DFT results

Q: What does r²SCANh give for LiAlH4 in Cmmm?
A: The mass that the first step gives off as H2 is 5.31 %.